Computed values

## rhombohedral Ba3 O9 Sc4 in R-3m, cell parameters taken from Ba3Lu4O9
PBEsol results
theoretical minimum direct energy gap: 3.304 eV

## CdTe in I4/m
r²SCAN+rVV10 shifted to the HSE06 gap results
theoretical excess of the optical onset over the energy gap: 0.16 eV
direct absorption onset at α = 10 μm⁻¹: 2.79 eV
α_direct at λ = 589 nm: 2.8 per μm
ideal PCE at 0.5 μm absorber thickness (direct transitions only): 24.6 %